Simulation summary

| crystal | symmetry | method | result |
|---|---|---|---|
| β-niobium(V) oxynitride | - | r2SCAN | cell volume V 128.6 Å³; number of atoms in the cell 12 |
| LaPt2Ag3 | P6/mmm | PBEsol | cell volume V (Z = 1) 115.8 Å³ |
| B2AsBi | #115 | MS2 | cell volume V 66.71 Å³; number of formula units Z 1 |
| KCu3O2(AsO4)2 | #12 | r2SCAN | cell volume V (Z = 2) 421.1 Å³ |
| intermetallic Ir5Ru7 | #156 | SevenNet-0 (machine-learned potential) | cell volume V 171.1 Å³; number of atoms in the cell 12; volume per atom 14.26 Å³ |
| fluorite-type scandium(II) hydride | - | PBEsol | cell volume V 105.7 Å³; number of formula units Z 4 |
| BaCu2S2 | I4/mmm | r2SCAN | cell volume V 191.1 Å³; number of atoms in the cell 10 |
| YTaBr8 (yttrium tantalum bromide) | #3 | SevenNet-l3i5+D3(BJ) (machine-learned potential) | cell volume V (Z = 1) 324.7 Å³ |
| KMgSb (potassium magnesium antimonide) | #129 | PET-OMAD-S (machine-learned potential) | cell volume V (Z = 2) 186.4 Å³; volume per atom 31.06 Å³ |
| intermetallic Ti2Pd3 | #63 | MEAM (force field) | cell volume V 306.0 Å³; number of formula units Z 4; volume per atom 15.30 Å³ |
| Cs2NaYCl6 | Fm-3m | r2SCAN | cell volume V (40 atoms) 1236 Å³ |
| ZnBe2S3 | I-4m2 | HSE06 | cell volume V (12 atoms) 192.7 Å³ |
| MgCdZn2Te2S2 | Cm | SevenNet-0+D3(BJ) (machine-learned potential) | cell volume V 412.5 Å³; number of atoms in the cell 16 |
| rhombohedral La2MnNiO6 | R-3 | PBEsol | cell volume V (hexagonal axes, Z = 3) 337.6 Å³ |
| Pd8Bi2Sb | C2/m | r2SCAN | cell volume V (Z = 2) 385.0 Å³ |
| HfZrRu2As2 (hafnium zirconium ruthenium arsenide) | #115 | r2SCAN+SOC | cell volume V 111.7 Å³; number of formula units Z 1 |